Computed values

1. CrRh5Pd2 (I4/mmm): r2SCAN volume of the conventional unit cell 222.6 Å³, number of formula units Z 2
2. Heusler Fe2TiSn: r2SCAN volume of the conventional unit cell (16 atoms) 230.7 Å³
3. cubic perovskite rubidium zinc fluoride: PET-OMAD-S (machine-learned potential) volume of the conventional unit cell (5 atoms) 69.31 Å³
4. In2AlP3 (P3m1): PBE volume of the conventional unit cell (Z = 1) 146.4 Å³
5. ScRuNiZn (F-43m): PBEsol volume of the conventional unit cell 221.7 Å³, number of atoms in the cell 16
6. hexagonal indium nitride: BLYP volume of the conventional unit cell 66.88 Å³, number of atoms in the cell 4, volume per atom 16.72 Å³
7. Ba4U2Sb3S3 (P-6m2): r2SCAN volume of the conventional unit cell (12 atoms) 413.6 Å³, volume per atom 34.47 Å³
8. Rb2PtTe2 (Immm): r2SCAN+rVV10 volume of the conventional unit cell (10 atoms) 343.3 Å³